| Crystal | Symmetry | Functional | Result |
|---|---|---|---|
| LuB<sub>2</sub>C<sub>2</sub> | Pbam, No. 55 | r2SCAN | conventional cell volume 198.6 Å³; number of formula units Z 4 |
| Cs<sub>2</sub>Li<sub>2</sub>B<sub>2</sub>P<sub>4</sub>O<sub>15</sub> | P-1, No. 2 | r2SCAN | unit cell volume 688.5 Å³; number of formula units Z 2; volume per atom 13.77 Å³ |
| Ba<sub>5</sub>Sb<sub>2</sub>O<sub>2</sub> | C2/m, No. 12 | r²SCAN+rVV10 | volume of the unit cell 602.8 Å³; number of atoms in the cell 18 |
| HfSi2C3 | P3m1 | rev-vdW-DF2 | unit cell volume 72.89 Å³; number of atoms in the cell 6 |
| Na<sub>5</sub>Mg | P-62m, No. 189 | PBE+D4 | conventional cell volume (Z = 1) 203.1 Å³ |
| Ba<sub>4</sub>GeAt<sub>4</sub> | C2/m, No. 12 | r²SCAN+rVV10 | unit cell volume (Z = 2) 869.2 Å³ |
| YSi2TaO8 | I-4 | r²SCAN+rVV10 | conventional cell volume 236.9 Å³; number of atoms in the cell 24; volume per atom 9.871 Å³ |
| SnSiC | P-3m1 | r2SCAN | cell volume 107.2 Å³; number of atoms in the cell 6 |
| CuTiVS<sub>4</sub> | Pmma, No. 51 | r2SCAN | conventional cell volume (28 atoms) 490.3 Å³ |
| BiMg2AlO6 | R3 | r2SCAN | unit cell volume (hexagonal axes, Z = 3) 317.7 Å³; volume per atom 10.59 Å³ |
| MgAgN | F-43m, No. 216 | PET-OMat-S (machine-learned potential) | unit cell volume (Z = 4) 168.4 Å³ |
| Sn<sub>3</sub>PbGe<sub>4</sub>Si<sub>4</sub> | Cm, No. 8 | GFN1-xTB (tight binding) | cell volume V 636.7 Å³; number of atoms in the cell 24 |